Computed values

Within HSE, NaZrAsO₅ (space group C2/c) is found to have a volume of the conventional unit cell of 440.4 Å³, a number of formula units Z of 4 and a volume per atom of 13.76 Å³.

Within PET-OMat-S (machine-learned potential), Ta₄CoNi (space group I422) is found to have a volume of the conventional unit cell of 186.8 Å³ and a number of atoms in the cell of 12.

Within MACE-MPA-0 (machine-learned potential), In₃GaP₄ (space group Amm2) is found to have a volume of the conventional unit cell of 404.5 Å³, a number of formula units Z of 2 and a volume per atom of 25.28 Å³.

BeIn2S4 (space group P21/m) was studied in r2SCAN+rVV10, where its volume of the conventional unit cell equals 295.0 Å³, its number of atoms in the cell equals 14 and its volume per atom equals 21.07 Å³.

Ti₂GaC MAX phase (space group P6₃/mmc) was studied in GGA-PBEsol, where its volume of the conventional unit cell (8 atoms) equals 106.8 Å³.

Within r²SCAN, ScAl₂Si (space group Cmcm) is found to have a volume of the conventional unit cell (Z = 4) of 270.7 Å³.

K₃OBr (space group P4/mbm) was studied in GGA-PBEsol, where its volume of the conventional unit cell (Z = 2) equals 275.1 Å³ and its volume per atom equals 27.51 Å³.

Within r2SCAN+rVV10, Na2PtSe2 (space group Cmc21) is found to have a volume of the conventional unit cell (20 atoms) of 439.2 Å³.

Within r²SCAN, La₂Tl₂SSe₃ (space group P3m1) is found to have a volume of the conventional unit cell (8 atoms) of 253.5 Å³.

Within r²SCAN, ZrW₂N₃ (space group I4/mmm) is found to have a volume of the conventional unit cell (Z = 2) of 128.6 Å³.

Within HSE, CaPtP (space group P6₃/mmc) is found to have a volume of the conventional unit cell of 119.8 Å³ and a number of formula units Z of 2.

L21 Co₂MnGa was studied in CHGNet 0.3.0 (machine-learned potential), where its volume of the conventional unit cell (Z = 4) equals 187.2 Å³.

Al₈PAs₆Sb (space group R3m) was studied in GGA-PBEsol, where its volume of the conventional unit cell (hexagonal axes) equals 1117 Å³, its number of formula units Z equals 3 and its volume per atom equals 23.26 Å³.

Hf₂Si (space group I4/mcm) was studied in r²SCAN, where its volume of the conventional unit cell equals 222.4 Å³ and its number of atoms in the cell equals 12.

Within PBE+D3, BaGeO3 (space group R32) is found to have a volume of the conventional unit cell (hexagonal axes) of 447.5 Å³ and a number of formula units Z of 6.

Within GGA-PBE, DyPd₂B (space group P6₂22) is found to have a volume of the conventional unit cell (Z = 3) of 196.2 Å³.

Within rev-vdW-DF2, FeBe3 (space group P4/mmm) (remark: not the ground state) is found to have a volume of the conventional unit cell (Z = 1) of 33.50 Å³.

Within rMS-RPBEl, Ni₂Al₃ (space group P6₃/mmc) is found to have a volume of the conventional unit cell (Z = 2) of 147.1 Å³ and a volume per atom of 14.71 Å³.

Within r2SCAN+rVV10, ZnGeTe₂ (space group P3m1) is found to have a volume of the conventional unit cell (Z = 1) of 112.2 Å³.

Sr₂V₂O₄(SeO₃)₃ (space group P2₁/c) was studied in r²SCAN, where its volume of the conventional unit cell (80 atoms) equals 1208 Å³.

Sc₄PtAu₂Ga (space group R-3m) was studied in HSE12s, where its volume of the conventional unit cell (hexagonal axes, Z = 3) equals 456.5 Å³ and its volume per atom equals 19.02 Å³.

TaMo15 (space group Pm-3m) was studied in HSE12, where its volume of the conventional unit cell equals 248.0 Å³ and its number of atoms in the cell equals 16.

Within GGA-PBEsol, TiPtAuZn (space group I-4m2) is found to have a volume of the conventional unit cell (8 atoms) of 122.3 Å³.

Within r2SCAN+rVV10, Sr₄As₂O (space group I4/mmm) is found to have a volume of the conventional unit cell (14 atoms) of 379.4 Å³.

BaPb₃ (space group Pm-3m) was studied in GGA-PBE, where its volume of the conventional unit cell (4 atoms) equals 135.9 Å³.

Cs₃CuO₃ (space group P-1) was studied in r2SCAN+U, where its volume of the conventional unit cell (Z = 2) equals 318.5 Å³.

8H hexagonal perovskite LiBa₄Ta₃O₁₂ was studied in r²SCAN, where its volume of the conventional unit cell (Z = 2) equals 557.2 Å³.

Sr₂₀Au₇InO₃₂ (space group I-42m) was studied in r2SCANh, where its volume of the conventional unit cell (120 atoms) equals 1804 Å³.

Within r²SCAN, Co₂NbGa (space group Fm-3m) is found to have a volume of the conventional unit cell of 207.8 Å³ and a number of formula units Z of 4.

Within r2SCAN+rVV10, Li8AsCl5 (space group C2/m) is found to have a volume of the conventional unit cell of 550.5 Å³ and a number of atoms in the cell of 28.

Within r2SCAN+D3(BJ), ZnPtO3 (space group R3c) is found to have a volume of the conventional unit cell (hexagonal axes) of 314.5 Å³ and a number of atoms in the cell of 30.

Within r²SCAN, DyAgSe2 (space group P212121) is found to have a volume of the conventional unit cell of 396.5 Å³ and a number of formula units Z of 4.